First-principles data

| Compound | Space group | Functional | Remark | Result |
|---|---|---|---|---|
| monoclinic NbNO₂F₆ | C2/m | SevenNet-l3i5+D3(BJ) (machine-learned potential) | doubtful: it relaxed to a cell whose proportions differ from the given one's by over 8% | volume of the unit cell (20 atoms) 305.8 Å³ |
| Lu2ScAlO6 | P4/mmm | MACE-MPA-0 (machine-learned potential) | - | unit cell volume (Z = 1) 111.9 Å³; volume per atom 11.19 Å³ |
| monoclinic GaCl₃ | C2/m | BEEF-vdW | - | unit cell volume 528.8 Å³; number of formula units Z 4; volume per atom 33.05 Å³ |
| monoclinic EuNiGe | P2₁/c | PBE+U | - | volume of the conventional unit cell 255.4 Å³; number of atoms in the cell 12 |
| monoclinic MgCu₂SiSeTe₃ | Cm | BLYP | - | unit cell volume 459.4 Å³; number of formula units Z 2 |
| V3S5Se | P3m1 | r2SCAN+D3(BJ)-ATM | - | cell volume (Z = 1) 162.1 Å³; volume per atom 18.01 Å³ |
| ZrNiIrZn | I-4m2 | r2SCAN meta-GGA | - | cell volume (8 atoms) 118.9 Å³ |
| monoclinic Ti₂PtAl₅ | P2 | r2SCAN meta-GGA | - | conventional cell volume 125.0 Å³; number of atoms in the cell 8 |
| W2CSi | R-3m | PET-OMat-S (machine-learned potential) | - | unit cell volume (hexagonal axes) 156.8 Å³; number of formula units Z 3; volume per atom 13.07 Å³ |
| Ti4N3 | Pm-3m | r2SCAN meta-GGA | - | conventional cell volume (7 atoms) 74.97 Å³ |
| fluorite-type SnO₂ | - | MACE-MPA-0 (machine-learned potential) | - | volume of the conventional unit cell 132.4 Å³; number of formula units Z 4 |
| tetragonal RbKH₂Cl₄ | I422 | r2SCAN meta-GGA | - | unit-cell volume 399.6 Å³; number of formula units Z 2 |